Computed values

germanium monotelluride [R3̄m, rhombohedral] was studied in r2SCAN+rVV10, where its cell volume (hexagonal axes, Z = 6) equals 341.5 Å³ and its volume per atom equals 28.46 Å³. NaP₃O₈ [C2/m, monoclinic] was studied in MACE-MPA-0 (machine-learned potential), where its volume of the unit cell (Z = 2) equals 288.4 Å³ and its volume per atom equals 12.02 Å³. η-AuSn₄ [Ccce, orthorhombic] was studied in PET-MAD (a learned potential that was trained on r2SCAN), at its own relaxed structure and not DFT's, where its unit-cell volume equals 511.6 Å³ and its number of atoms in the cell equals 20. Within B3LYP, MnGa₄ [Im3̄m, cubic] is found to have a cell volume (10 atoms) of 186.8 Å³ and a volume per atom of 18.68 Å³. Within DFT-PBEsol, rhombohedral BiAlO₃ is found to have a cell volume (hexagonal axes) of 329.9 Å³ and a number of atoms in the cell of 30. Within PET-OMAD-S (machine-learned potential), PtCoO₂ delafossite is found to have a volume of the conventional unit cell (hexagonal axes) of 120.8 Å³ and a number of atoms in the cell of 12. Within rev-vdW-DF2, 3R-niobium diselenide is found to have a volume of the unit cell (hexagonal axes, Z = 3) of 201.6 Å³ and a volume per atom of 22.40 Å³. Within DFT-HSE06, HfGaSi [Imma, orthorhombic] is found to have a unit cell volume (Z = 4) of 194.4 Å³. SnSiO₄ [I4̄, tetragonal] was studied in MACE-MPA-0 (machine-learned potential), where its unit-cell volume equals 223.2 Å³ and its number of atoms in the cell equals 12. Within DFT-r2SCAN, ScCu₃Al₂ [P3̄m1, trigonal] is found to have a unit cell volume of 86.46 Å³, a number of atoms in the cell of 6 and a volume per atom of 14.41 Å³. Within DFT-r2SCAN, Ca₄PdGe [C2/c, monoclinic] is found to have a volume of the conventional unit cell of 704.4 Å³ and a number of atoms in the cell of 24. LuGaO3 [R32] was studied in DFT-r2SCAN, where its cell volume (hexagonal axes, 30 atoms) equals 348.1 Å³.